crystal	symmetry	theory	remark	ΔE_mix vs. P4/mmm SrCuGa6 and P4/mmm LaCuGa6 [meV atom⁻¹]
SrLaCu2Ga12	I4/mmm	AM05	doubtful: it includes the strain energy of another functional's geometry	2.165